Simulation summary

Calculations on Si₅C [I-4m2] with DFT (r2SCAN) yield a unit cell volume of 197.5 Å³ and a number of atoms in the cell of 12.
With DFT-LDA, we obtain for HfO2 [Pca21] a volume of the conventional unit cell of 127.7 Å³ and a number of formula units Z of 4.
Calculations on KCl₅ [P-1] with rev-vdW-DF2 yield a cell volume V of 331.0 Å³, a number of atoms in the cell of 12 and a volume per atom of 27.58 Å³.
With DFT (r2SCAN), we obtain for CrFe₂GaC [P4/mmm] a unit cell volume (5 atoms) of 56.30 Å³.
Calculations on GeSn₉ [R3m] with MACE-MPA-0 (machine-learned potential) yield a unit cell volume (hexagonal axes) of 1035 Å³ and a number of formula units Z of 3.
Calculations on Fe₂Ga [I4/mcm] with hybrid DFT (HSE06) yield a conventional cell volume of 166.1 Å³ and a number of atoms in the cell of 12.
Calculations on rock salt lanthanum monosulfide [Fm-3m] with PET-OMAD-S (machine-learned potential) yield a cell volume V (8 atoms) of 197.5 Å³.
With DFT (r2SCAN), we obtain for TaRu4Al3 [P4/mmm] a unit cell volume of 111.1 Å³, a number of atoms in the cell of 8 and a volume per atom of 13.89 Å³.
Calculations on La4SnP [P4/mmm] with DFT (PBEsol) yield a volume of the unit cell (6 atoms) of 189.0 Å³.
With r²SCAN+rVV10, we obtain for Hg₂TaNbH₂S₄ [P-6m2] a conventional cell volume (10 atoms) of 176.2 Å³.
With DFT (PBEsol), we obtain for Mg₃P₂ (magnesium phosphide) [P-3m1] a cell volume (5 atoms) of 96.03 Å³.
With rev-vdW-DF2, we obtain for Ge6S3SeTe2 [C2/m] a unit cell volume (24 atoms) of 561.1 Å³.